DFT results

1. AgNbO3 [Pm-3m], holes: r2SCAN + spin-orbit coupling maximum power factor divided by relaxation time at 300 K 31 ×10¹⁰ W/(m K² s), maximum power factor divided by relaxation time at 600 K 68 ×10¹⁰ W/(m K² s), maximum power factor divided by relaxation time at 900 K 78 ×10¹⁰ W/(m K² s)
2. Ag2CdSnSe2S2 [Fmm2], electrons: HSE06 + spin-orbit coupling maximum power factor divided by relaxation time at 300 K 1.4 ×10¹⁰ W/(m K² s), maximum power factor divided by relaxation time at 600 K 3.8 ×10¹⁰ W/(m K² s), maximum power factor divided by relaxation time at 900 K 6.9 ×10¹⁰ W/(m K² s)
3. orthorhombic Ba2SiO4 [Pnma], holes: HSE06 + spin-orbit coupling maximum power factor divided by relaxation time at 300 K 19 ×10¹⁰ W/(m K² s), maximum power factor divided by relaxation time at 600 K 26 ×10¹⁰ W/(m K² s), maximum power factor divided by relaxation time at 900 K 26 ×10¹⁰ W/(m K² s)
4. CuInTeS [Cc], electron carriers: HSE06 + spin-orbit coupling peak thermoelectric power factor per relaxation time at 600 K for a thermopower magnitude of 100 μV/K or more 3.7 ×10¹⁰ W/(m K² s), peak thermoelectric power factor per relaxation time at 900 K for a thermopower magnitude of 100 μV/K or more 8.1 ×10¹⁰ W/(m K² s)